Calculations on fluorite-type PtGa2 (Fm-3m) with PET-OMAD-S (machine-learned potential) yield a volume of the unit cell of 207.4 Å³ and a number of formula units Z of 4.

With r2SCAN meta-GGA, we obtain for intermetallic Ca3Ag8Bi (R3m, rhombohedral) a volume of the unit cell (hexagonal axes, 36 atoms) of 783.0 Å³.